Q: What does PBEsol give for CTi2Zr (space group P6_3/mmc, #194) (remark: without LO-TO splitting)?
A: The highest Γ-point phonon frequency is 639 cm⁻¹.

Q: What does r2SCAN give for IrSiZn2 (space group P6_3/mmc, #194)?
A: The shear modulus of elasticity is 70.6 GPa, the elastic modulus (E) is 185 GPa, the Poisson's ratio is 0.31, the calculated density is 9.93 g/cc, the bulk modulus is 163 GPa and the universal anisotropy index A^U is 0.62.

Q: What does r2SCAN give for N11Si6Y3 (space group P4bm, #100)?
A: The elastic constant C11 is 273 GPa, the elastic constant C12 is 140 GPa, the elastic constant C13 is 55.8 GPa, the elastic constant C33 is 327 GPa, the elastic constant C44 is 91.4 GPa and the elastic constant C66 is 143 GPa.

Task: estimate the r2SCAN result for the (011) facet of MgNZr3 (space group Cmcm, #63).
Answer: vacuum work function 3.6 eV